Computed values

When Cs2N3Br (P4/mbm) is calculated with GGA-PBEsol, the unit-cell volume (Z = 2) is 320.2 Å³. We ran PET-OMat-S (machine-learned potential) on CuAgCdSnSe4 (C2) and found that its unit cell volume (Z = 2) is 432.6 Å³. When CsKSnSe2S (C2/m) is calculated with r2SCAN+rVV10, the cell volume V is 837.1 Å³, the number of atoms in the cell is 24 and the volume per atom is 34.88 Å³. We ran MACE-MPA-0 (machine-learned potential) on HfPd2Au6 (C2/m) and found that its unit cell volume (Z = 2) is 316.1 Å³. When HfAl (P4/mmm) is calculated with r²SCAN, the volume of the conventional unit cell is 37.18 Å³, the number of formula units Z is 1 and the volume per atom is 18.59 Å³. When LaBiO2I2 (P4mm) is calculated with rev-vdW-DF2, the volume of the unit cell (6 atoms) is 152.8 Å³. When CaDyOs2Si2 (P4/nmm) is calculated with r²SCAN, the cell volume V (Z = 2) is 236.6 Å³. We ran Tersoff (force field) on 10H-SiC (P3m1) and found that its conventional cell volume (Z = 10) is 196.0 Å³. When Bi2GeO5 (Cmc21) is calculated with r²SCAN, the unit-cell volume (Z = 4) is 468.7 Å³. When Ta3WC4 (C2/c) is calculated with GGA-PBE, the unit cell volume is 352.6 Å³ and the number of atoms in the cell is 32. When Li2Mn3Cl2F8 (Cm) is calculated with r²SCAN, the unit-cell volume (30 atoms) is 433.2 Å³ and the volume per atom is 14.44 Å³. We ran GGA-PBEsol on PbNbO3 (Pm-3m) and found that its cell volume V (Z = 1) is 65.75 Å³. We ran GGA-PBEsol on Ba2SrV3O9 (P-3m1) (remark: doubtful) and found that its conventional cell volume is 174.6 Å³, its number of formula units Z is 1 and its volume per atom is 11.64 Å³. We ran LDA on Ba2AlTaO6 (P4/mmm) and found that its volume of the unit cell (Z = 1) is 125.4 Å³. When TaIr2In (Fm-3m) is calculated with OFR2, the volume of the conventional unit cell is 262.5 Å³ and the number of atoms in the cell is 16. When CrAl3 (I4/mmm) is calculated with mBEEF, the unit cell volume (8 atoms) is 117.1 Å³. When Li3TlF6 (R3) is calculated with r²SCAN, the unit cell volume (hexagonal axes, 30 atoms) is 324.6 Å³ and the volume per atom is 10.82 Å³. We ran r²SCAN on Ta4Pd5Sn5 (I-4) and found that its volume of the unit cell is 593.3 Å³, its number of atoms in the cell is 28 and its volume per atom is 21.19 Å³. When La4ZrN5 (I4/m) is calculated with r²SCAN, the conventional cell volume is 339.8 Å³ and the number of atoms in the cell is 20. When TiWO5 (Amm2) is calculated with GGA-PBE, the volume of the unit cell (14 atoms) is 185.3 Å³ and the volume per atom is 13.23 Å³. When ordered Hf0.5Zr0.5O2 (P21) is calculated with GGA-PBEsol, the unit cell volume (12 atoms) is 132.7 Å³. When half-Heusler TaRuSb is calculated with LDA, the volume of the unit cell is 224.8 Å³, the number of formula units Z is 4 and the volume per atom is 18.73 Å³. When CaYPtCu (Amm2) is calculated with r²SCAN, the unit cell volume (8 atoms) is 179.5 Å³ and the volume per atom is 22.44 Å³. When anatase TiO2 (I41/amd) is calculated with r²SCAN, the cell volume (12 atoms) is 137.5 Å³.